compound	symmetry	system	functional	result
HfMn₂	P6₃/mmc	(0001) surface plane, Hf-terminated, with Mn beneath and, on the other side, terminated by 3 Mn, with Hf beneath	r2SCAN	mean specific surface energy 2.40 J/m²; average isotropic surface stress (positive = tensile) 0.8 N/m
NaTb(SO₄)₂·H₂O	P3₁21	(10-10) surface plane, terminated by a half layer of H, with a half layer of H, O (out of OH) and O beneath and, on the other side, O-terminated, with 3 O, H (out of OH), a half layer of H, S, NaTbO, S, a half layer of H and OH beneath	r2SCAN	mean specific surface energy 0.35 J/m²; filled surface-state position with respect to the VB maximum 0.53 eV; lowest empty surface level below the bottom of the conduction band 0.39 eV; average isotropic surface stress (positive = tensile) 0.4 N/m
BaCuN	C2/c	(001) surface plane, Ba-terminated, with N beneath and, on the other side, Ba-terminated, with Ba and N beneath	r2SCAN	mean specific surface energy 0.74 J/m²; average isotropic surface stress (positive = tensile) 0.6 N/m
AgCuZnGeTe₄	I-4	(101) surface plane, terminated by a half layer of Zn, with Te beneath	r2SCAN+rVV10	mean specific surface energy 0.48 J/m²; average isotropic surface stress (positive = tensile) 0.0 N/m
CdZnTeSe	R3m	(01-18) surface, ending in half a plane of CdSe over ZnTe	r2SCAN+rVV10	mean specific surface energy 0.52 J/m²; filled surface-state position with respect to the VB maximum 0.55 eV; average isotropic surface stress (positive = tensile) 0.2 N/m
YTiRuSi₂	I-4m2	(101) surface plane, Ti-terminated, with Si beneath and, on the other side, Y-terminated, with Ru beneath	r2SCAN	mean specific surface energy 2.09 J/m²; average isotropic surface stress (positive = tensile) 1.1 N/m
Zr2Au	I4/mmm	(001) surface, ending in Au over Zr and, on the other side, ending in Zr over Zr	r2SCAN	mean specific surface energy 1.61 J/m²; average isotropic surface stress (positive = tensile) 1.3 N/m
B2 YbZn	Pm-3m	(100) surface plane, Yb-terminated, with Zn beneath and, on the other side, Zn-terminated, with Yb beneath	r2SCAN	mean specific surface energy 1.18 J/m²; average isotropic surface stress (positive = tensile) 0.6 N/m
HoCu₄Ag	F-43m	(111) surface plane, terminated by 3 Cu, with Ag beneath and, on the other side, Ho-terminated, with Cu beneath	r2SCAN	mean specific surface energy 1.54 J/m²; average isotropic surface stress (positive = tensile) 1.4 N/m
ScTa₄B₆	Cmmm	(021) surface plane, Sc-terminated, with Ta beneath and, on the other side, Ta-terminated, with Ta beneath	r2SCAN	mean specific surface energy 4.13 J/m²; average isotropic surface stress (positive = tensile) 2.1 N/m
SrIr₂P₂	P3₂21	(10-11) surface plane, terminated by a half layer of Ir, with P, Ir and P beneath	r2SCAN	mean specific surface energy 1.37 J/m²; average isotropic surface stress (positive = tensile) 0.9 N/m
ZnSnBi2	I-42d	(001) surface, ending in 2 Bi over ZnSn and, on the other side, ending in ZnSn over 2 Bi	r2SCAN+rVV10	mean specific surface energy 0.59 J/m²; average isotropic surface stress (positive = tensile) 0.6 N/m
MgBe₂S₃	Cc	(33-1) surface plane, S-terminated, with MgBe₂S beneath	r2SCAN	mean specific surface energy 0.62 J/m²; average isotropic surface stress (positive = tensile) 0.3 N/m
Mg₃Pd₄Ga	I4/mmm	(101) surface plane, terminated by a half layer of Pd, with Ga beneath and, on the other side, terminated by a half layer of Pd, with Mg, Pd and Mg beneath	r2SCAN	mean specific surface energy 1.36 J/m²; average isotropic surface stress (positive = tensile) 1.3 N/m
SrIrP	P2₁3	(110) surface plane, terminated by 2 Sr, with SrIrP beneath and, on the other side, SrIrP-terminated, with IrP beneath	r2SCAN	mean specific surface energy 1.22 J/m²; average isotropic surface stress (positive = tensile) 0.1 N/m
Cu₂CdSnTe₂S₂	Fmm2	(111) surface plane, terminated by a half layer of S, with Cu beneath and, on the other side, terminated by a half layer of S, with Cd beneath	r2SCAN+rVV10	mean specific surface energy 0.57 J/m²; average isotropic surface stress (positive = tensile) 0.5 N/m
LuNi₄Au	F-43m	(100) surface plane, Au-terminated, with 2 Ni beneath and, on the other side, terminated by 2 Ni, with Lu beneath	r2SCAN	mean specific surface energy 2.11 J/m²; average isotropic surface stress (positive = tensile) 1.4 N/m
Mn3SbTe3	P63/m	(10-10) surface, ending in Te over Sb and, on the other side, ending in Mn over Te	r2SCAN+rVV10	mean specific surface energy 0.37 J/m²; average isotropic surface stress (positive = tensile) 0.4 N/m
NbWMo2B4	Amm2	(100) surface, ending in NbB over MoB and, on the other side, ending in MoB over WB	r2SCAN	mean specific surface energy 3.45 J/m²; average isotropic surface stress (positive = tensile) 4.0 N/m
gamma-Ge₃N₄	-	(111) surface plane, Ge-terminated, with Ge and 4 N beneath and, on the other side, Ge-terminated, with 4 N beneath	r2SCAN	mean specific surface energy 2.66 J/m²; average isotropic surface stress (positive = tensile) -1.6 N/m
MnB₄	Pnnm	(100) surface plane, Mn-terminated, with B beneath and, on the other side, B-terminated, with B and B beneath	r2SCAN	mean specific surface energy 3.18 J/m²; average isotropic surface stress (positive = tensile) 0.9 N/m
L12 Pt₃Al	-	(110) surface plane, PtAl-terminated, with 2 Pt beneath and, on the other side, terminated by 2 Pt, with PtAl beneath	r2SCAN	mean specific surface energy 2.05 J/m²; average isotropic surface stress (positive = tensile) 1.0 N/m
CaLaTi₂O₆	Pmn2₁	(001) surface plane, terminated by 2 O, with O beneath	r2SCAN	mean specific surface energy 1.36 J/m²; average isotropic surface stress (positive = tensile) 1.7 N/m
hexagonal CrSi₂	-	(10-11) surface plane, terminated by a half layer of Si, with Si beneath	r2SCAN	mean specific surface energy 2.33 J/m²; average isotropic surface stress (positive = tensile) 2.6 N/m
BaPd₃Cu₂	P6/mmm	(0001) surface plane, BaCu₂-terminated, with 3 Pd beneath and, on the other side, terminated by 3 Pd, with BaCu₂ beneath	r2SCAN	mean specific surface energy 1.52 J/m²; average isotropic surface stress (positive = tensile) 0.9 N/m
BaCa14Mg	Amm2	(001) surface, ending in BaCa2Mg over 4 Ca and, on the other side, ending in 4 Ca over 4 Ca and 4 Ca	r2SCAN	mean specific surface energy 0.45 J/m²; average isotropic surface stress (positive = tensile) 0.1 N/m
ordered Mg₀.₅Hg₀.₅SiAs₂	I-4	(001) surface plane, terminated by a half layer of HgSi, with 2 As beneath	r2SCAN	mean specific surface energy 0.85 J/m²; filled surface-state position with respect to the VB maximum 0.20 eV; lowest empty surface level below the bottom of the conduction band 0.42 eV; average isotropic surface stress (positive = tensile) 0.7 N/m
AgZnInTe₃	Cm	(112) surface plane, AgZnInTe₃-terminated, with AgZnInTe₃ beneath	r2SCAN+rVV10	mean specific surface energy 0.41 J/m²; average isotropic surface stress (positive = tensile) 0.4 N/m
Ba2RhPdIn6	Immm	(101) surface, ending in Pd over 2 In and, on the other side, ending in 2 In over In	r2SCAN	mean specific surface energy 0.71 J/m²; average isotropic surface stress (positive = tensile) 0.0 N/m
Sr₂In₃Bi₃	Pmmm	(001) surface plane, terminated by 2 Bi, with Sr beneath and, on the other side, Sr-terminated, with In beneath	r2SCAN+rVV10	mean specific surface energy 0.69 J/m²; average isotropic surface stress (positive = tensile) 1.3 N/m
Sr2Pd2Ge	Fdd2	(111) surface, ending in half a plane of SrPd over Sr	r2SCAN	mean specific surface energy 0.83 J/m²; average isotropic surface stress (positive = tensile) 1.1 N/m
alpha-Zr₅Si₄	-	(001) surface plane, terminated by a half layer of Zr, with Zr and Si beneath	r2SCAN	mean specific surface energy 2.02 J/m²; average isotropic surface stress (positive = tensile) 1.6 N/m